Calculated properties

compound; space group; functional; result
HgSc₂Se₄; Fd-3m; r2SCAN; cell volume V (Z = 8) 1443 Å³
GePd₃PtSi₃; Pm; PBEsol; "cell volume V (Z = 1) 119.6 Å³; volume per atom 14.95 Å³"